Computed values

DFT (PBEsol) gives potassium hexafluoroiodate (space group R-3m) a cell volume (hexagonal axes, Z = 3) of 439.1 Å³. r2SCAN+D4 predicts that AsPSe3 (space group P21/c) has a cell volume of 544.4 Å³, a number of atoms in the cell of 20 and a volume per atom of 27.22 Å³. optB88-vdW predicts that C2HgN2Se2 (space group P21/c) has a volume of the unit cell (14 atoms) of 301.6 Å³. HSE06 hybrid DFT predicts that Ti3Zn (space group Pm-3n) has a cell volume V of 128.8 Å³ and a number of formula units Z of 2. DFT (PBEsol) gives FeNi3Ag (space group Cmcm) a cell volume V of 236.9 Å³, a number of atoms in the cell of 20 and a volume per atom of 11.84 Å³. r2SCAN+rVV10 gives Hf2TiCoV4Ge4 (space group Amm2) a cell volume (24 atoms) of 369.4 Å³. SevenNet-l3i5 (machine-learned potential) predicts that tin triphosphide (space group R-3m) has a conventional cell volume (hexagonal axes, 24 atoms) of 520.4 Å³ and a volume per atom of 21.68 Å³. PBEsol+D3(BJ) predicts that MgCdZnTe3 (space group Imm2) has a unit-cell volume (Z = 2) of 366.1 Å³ and a volume per atom of 30.51 Å³. r2SCANh predicts that lanthanum yttrium oxide (space group R-3) has a unit cell volume (hexagonal axes) of 479.4 Å³ and a number of formula units Z of 6. r2SCAN meta-GGA gives BiSbTe2O7 (space group C2) a cell volume V (22 atoms) of 364.0 Å³. HSE06 hybrid DFT predicts that tetragonal titanium beryllide has a cell volume (26 atoms) of 220.7 Å³. DFT (PBEsol) gives VCo2Ni (space group R-3m) a conventional cell volume (hexagonal axes) of 379.8 Å³ and a number of formula units Z of 9. PET-OMAD-S (machine-learned potential) predicts that barium cyanamide (space group R-3m) has a volume of the unit cell (hexagonal axes) of 240.6 Å³ and a number of formula units Z of 3. DFT (PBEsol) gives Nb3Si2 (space group P4/mbm) a volume of the unit cell (Z = 2) of 156.1 Å³. r2SCAN meta-GGA predicts that Ta3CAs (space group Cmcm) has a conventional cell volume of 293.2 Å³ and a number of formula units Z of 4. HSE06 hybrid DFT predicts that Ca4CoCuAg2N2 (space group I4/mmm) has a unit cell volume of 379.5 Å³ and a number of formula units Z of 2. DFT (PBEsol) predicts that MnAgCuAl (space group F-43m) has a volume of the unit cell (16 atoms) of 225.2 Å³. DFT (PBE) gives SmThAs2S2 (space group Pmma) a volume of the unit cell of 266.8 Å³ and a number of formula units Z of 2. MACE-MPA-0 (machine-learned potential) gives In2AlGaO6 (space group Pm) a volume of the conventional unit cell of 116.0 Å³ and a number of formula units Z of 1. rev-vdW-DF2 gives SbB2N3 (space group Fmm2) a cell volume V of 271.1 Å³ and a number of atoms in the cell of 24. r2SCAN+rVV10 gives NiRhAl2 (space group Fm-3m) a unit cell volume (16 atoms) of 200.5 Å³ and a volume per atom of 12.53 Å³. DFT (PBE) gives 3C-silver a unit cell volume of 71.44 Å³, a number of atoms in the cell of 4 and a volume per atom of 17.86 Å³. DFT (PBEsol) predicts that Ga3PO7 (space group R3m) has a unit cell volume (hexagonal axes) of 366.6 Å³ and a number of atoms in the cell of 33. DFT-LDA gives NaLiGa2Te4 (space group I-4) a unit-cell volume of 495.8 Å³ and a number of atoms in the cell of 16.